When VNO (P2_1/c, #14) is calculated with DFT (PBEsol), the unit cell volume is 105.4 Å³ and the number of formula units Z is 4.

When LiLa2CuO2S2 (P-4m2) is calculated with vdW-DF-C09, the unit cell volume (8 atoms) is 133.4 Å³ and the volume per atom is 16.68 Å³.

We ran PET-OMAD-S (machine-learned potential) on ordered Al1.5Ga0.5O3 (Cm, #8) and found that its unit cell volume is 195.2 Å³, its number of atoms in the cell is 20 and its volume per atom is 9.758 Å³.

We ran SevenNet-0 (machine-learned potential) on La4In2O (I4/mmm, #139) and found that its unit cell volume (14 atoms) is 424.8 Å³.

When Ca2FeMo3O12 (C2/c, #15) is calculated with r2SCAN+U, the unit cell volume (Z = 4) is 886.3 Å³.

We ran PET-OMAD-S (machine-learned potential) on Ir4Pd2In5Ga (I4/mmm, #139) and found that its unit cell volume is 391.4 Å³ and its number of formula units Z is 2.

When Al2S2Se (P-3m1) is calculated with PBE+D3(BJ), the unit cell volume (Z = 1) is 110.0 Å³.

When Ca6ZrSe8 (Fm-3m, #225) is calculated with PET-MAD-S 1.6 (machine-learned potential), the unit cell volume is 1639 Å³, the number of atoms in the cell is 60 and the volume per atom is 27.32 Å³.

We ran r2SCAN+rVV10 on W4SiTe8 (F-43m) and found that its unit cell volume (52 atoms) is 1280 Å³.

When ScAlTa2O8 (Cmmm) is calculated with MS1, the unit cell volume (24 atoms) is 268.9 Å³ and the volume per atom is 11.20 Å³.

We ran PET-OMAD-S (machine-learned potential) on CuSnSb2 (I-42d, #122) and found that its unit cell volume (Z = 4) is 463.2 Å³.

When AlGaSnI6 (R3, #146) is calculated with DFT-LDA, the unit cell volume (hexagonal axes) is 967.8 Å³ and the number of atoms in the cell is 27.

When Bi6SnTe10 (R-3m) is calculated with r2SCAN+rVV10, the unit cell volume (hexagonal axes, 51 atoms) is 1765 Å³.

When Li3Ir (Fm-3m, #225) is calculated with r2SCAN meta-GGA, the unit cell volume (16 atoms) is 208.0 Å³ and the volume per atom is 13.00 Å³.

When ordered In0.5Ga0.5SeI (Cm, #8) is calculated with rVV10, the unit cell volume is 402.1 Å³ and the number of atoms in the cell is 12.

We ran DFT (PBE) on K4I3F (Pm-3m, #221) and found that its unit cell volume is 335.3 Å³ and its number of formula units Z is 1.